## C2/m Ni3Sn4(20-1) on R-3m TlBiS2(0001)
r2SCAN+rVV10 results
remark: this method failed a lab check: work of separation
work of separation: 0.64 J/m^2

## LiZr$_2$Rh$_2$CuPbSn in R3m, rhombohedral, temperature: 600, bands: hse06, carriers: holes, doping: 19
perturbation theory (r2SCAN) results
ion-clamped dielectric constant passed to AMSET: 23.7